Calculated properties

- P42/mnm CrO2(100) on Fm-3m BaS(100): r²SCAN+rVV10 (remark: this method failed a lab check: work of separation) separation work 0.80 J/m²
- Li2Sr3Mg2Bi4 (P-3m1): r²SCAN+SOC valence-band spin splitting 0.00 meV, spin-splitting parameter α of the valence band 0.00 eV Å, energy separation of the spin-split conduction bands 0.00 meV, CB spin-splitting coefficient α 0.00 eV Å
- C40 vanadium disilicide (P6222): HSE06 lowest zone-centre optic mode frequency (negative when imaginary) 167.0 cm-1
- 61.8Bi2O3·20Ga2O3·18.2PbO glass: r²SCAN+rVV10 (remark: a learned potential made the glass) κ_min (Cahill-Pohl, 300 K) 0.44 W m-1 K-1, Cahill–Pohl κ_min in the high-temperature limit 0.46 W m-1 K-1, longitudinal sound velocity v_l 2.65 km s⁻¹, transverse sound velocity 1.46 km s⁻¹
- MnSc3Se6 (R3): r2SCAN maximum ρλ over the transport axes 67.2 ×10⁻¹⁶ Ω m², current spin polarization 100 %
- Rb2Pt3Se4 (Fmmm): vdW-DF-cx harmonic mean of the directional hole effective masses 0.618 m0
- zinc orthogermanate (Zn2GeO4) (Cmmm): r2SCAN ΔE_f -1.7 eV per atom
- LiGdCl4(101) (I41/a), Cl-terminated, with Li beneath: r2SCAN energy of occupied surface states above the valence band maximum 0.33 eV, direction-averaged surface stress (tensile positive) 0.3 N/m
- TiCoPtZn (F-43m): r2SCAN ε_2 at 3 eV excluding the intraband (Drude) term 19, ε_2 at 5 eV excluding the intraband (Drude) term 9.2
- Sr2ScRh4As3 (P-4m2): r2SCAN real permittivity ε′ at 633 nm 2.8, ε_2 at 633 nm 13
- ScMg3Pt4 (Pmma): r2SCAN Mg–Pt nearest-neighbor distance 2.74 Å, Sc–Pt nearest-neighbor distance 2.77 Å
- Ca3GeN3 (R-3): HSE06+SOC Seebeck coefficient S (undoped, DOS scattering, 900 K) -654 μV K⁻¹
- BaCaAsI (R3m): r²SCAN+rVV10 energy above hull (E_hull) 25 meV/atom, atomisation energy per atom 3.92 eV per atom, theoretical density 4.42 g/cm^3, SOC-corrected formation energy -1.673 eV per atom
- Sr3Lu(BO3)3 (R-3): r2SCAN conduction-band effective mass 0.50 m0
- Sc3HfC2Se2 (P3m1): r2SCAN ε_2 at 0.5 eV excluding the intraband (Drude) term 8.3, ε_2 at 0.75 eV excluding the intraband (Drude) term 1.2, ε_2 at 1 eV excluding the intraband (Drude) term 0.00, ε_2 at 1.25 eV excluding the intraband (Drude) term 0.07, ε_2 at 1.5 eV excluding the intraband (Drude) term 2.7, ε_2 at 2 eV excluding the intraband (Drude) term 9.3
- Ca2Zn2In (Immm): r2SCAN CIE L* 85, CIE a* 0.00, CIE 1976 b* coordinate 9, C* value in CIELAB color space 9
- InIrSe3 (C2/m): r2SCAN principal EFG component V_zz at the In site 14.2 ×10²¹ V/m², In-site field-gradient asymmetry parameter 0.77, abs(C_Q) for In 265 MHz, In NQR frequency ν_NQR (highest line) 42.1 MHz
- Ca2Pt3Si5 (Ibam): r2SCAN intensity reflection coefficient at 450 nm 42 %, intensity reflection coefficient at 550 nm 43 %, intensity reflection coefficient at 633 nm 50 %, intensity reflection coefficient at 650 nm 52 %
- SrCa2BN3 (P4/mmm): HSE06+SOC intrinsic S_aa(600 K) -4 μV K⁻¹, intrinsic S_aa(900 K) 16 μV K⁻¹, intrinsic c-axis thermopower at 600 K -847 μV K⁻¹, intrinsic c-axis thermopower at 900 K -604 μV K⁻¹
- Tl2NbBr4Cl2 (C2/m): HSE06 calculated band-gap energy 1.6 eV
- MoWSe2Te2 (P-6m2): rVV10 ΔE_f -0.3 eV per atom
- orthorhombic-I hafnium dioxide (Pbca), [100] axis strained uniaxially by +2%: HSE06 calculated band-gap energy 5.9 eV [experiment: HfO2 (phase not stated): band gap 5.6 eV (approximate, gate dielectric)]
- In2HfF6 (P-3m1): HSE06 high-frequency dielectric constant ε_∞ 3.65, optical refractive index 1.91, double refraction 0.439, sub-gap reflectivity R 0.098, α_el 20.2 Å³ per formula unit
- Li2O (P42/mnm): PBEsol lowest zone-centre optic mode frequency (negative when imaginary) 148.8 cm-1, directionally averaged lattice thermal conductivity κ_L at 300 K 19.08 W m-1 K-1, phonon thermal conductivity perpendicular to the c-axis at 300 K 15.47 W m-1 K-1, κ_L along the c axis at 300 K 26.30 W m-1 K-1, average lattice thermal conductivity of the isotopically pure crystal at 300 K 19.68 W m-1 K-1
- DyNiGe (Pnma): r2SCAN phonon energy at 50% accumulation of the 77 K electrical resistivity 12 meV
- Co2NiSn (P4/mmm): GAM (remark: doubtful; without LO-TO splitting) top zone-centre optical mode 271 cm-1
- Sn4SSe2Te (P2/m): SevenNet-0 (machine-learned potential) (remark: without LO-TO splitting) top zone-centre optical mode 172 cm-1
- rhombohedral BaTiO3(11-20) grown on cubic PbS(100): r²SCAN+rVV10 with HSE06 band edges valence band step from PbS to BaTiO3 -2.50 eV
- BaRhIrCu (R3m): r2SCAN wavelength of the dip in R(λ) 660 nm, reflectivity at the dip 46 %
- Y2In3Ga3P8 (P3m1): r2SCAN conduction-band effective mass 0.19 m0
- P63/mmc Ti2AlN(10-10) on I41/amd YPO4(100): r²SCAN+rVV10 closest atomic contact across the interface 2.04 Å, interface dipole potential 0.31 eV
- purple bronze TlMo6O17: r²SCAN+U net magnetization 0.0 Bohr magnetons per atom